r²SCAN+U+rVV10 predicts that monoclinic silver manganese bromide (Ag₃Mn₂Br₈) [C2/m, monoclinic] has a mean Bader atomic volume of silver of 19.2 Å3, a mean Bader atomic volume of manganese of 14.8 Å3 and a mean Bader atomic volume of bromine of 34.9 Å3.
RPA, on RPBE's structures predicts that a (0 2 1)-oriented surface of orthorhombic hafnium titanium niobium carbide (HfTiNb₂C₄) [Cmmm, orthorhombic] has a ΔE_ads of CO at the RPA level of -0.50 eV.
r2SCAN meta-GGA predicts that tetragonal BiSO [I4/mmm, tetragonal] has a calculated band gap of 0.6 eV.
r2SCAN meta-GGA gives Zn7S5SeTe [R3m] a calculated band gap of 0.0 eV.
r²SCAN+SOC gives TiVCo2 [P4/mmm] an orbital contribution to the Ti magnetic moment with spins oriented along the c axis of -0.010 Bohr magnetons, an orbital contribution to the Co magnetic moment with spins oriented along the c axis of 0.040 Bohr magnetons, an orbital magnetic moment of vanadium with spins along the a axis of -0.001 Bohr magnetons and an orbital magnetic moment of cobalt with spins along the a axis of 0.040 Bohr magnetons.
r2SCAN meta-GGA gives monoclinic Na₂HoIO₆ [P2₁/c, monoclinic] a formation energy per atom of -1.9 eV per atom.
r2SCAN meta-GGA gives hexagonal strontium rhodium arsenide (SrRh₆As₄) [P6̄m2, hexagonal] an electron–phonon mass-enhancement parameter λ of 0.45, a share of the total EPC constant due to the three lowest-frequency phonon branches of 18 %, a superconducting critical temperature Tc of 0.61 K, an anisotropic Tc of 0.69 K, a McMillan superconducting critical temperature of 0.70 K and a superconducting transition temperature from the Allen–Dynes formula of 0.72 K.
r2SCAN meta-GGA gives monoclinic Ge₂NbO₆ [P2₁/c, monoclinic] a calculated minimum direct energy gap of 0.71 eV.